Compound; Symmetry; Functional; Mean Bader charge on strontium atoms [e]; Mean Bader charge on titanium atoms [e]; Mean Bader charge on rhodium atoms [e]; Mean Bader charge on arsenic atoms [e]
tetragonal Sr2TiRh4As3; P-4m2; DFT-r2SCAN; 1.36; 1.32; -0.66; -0.46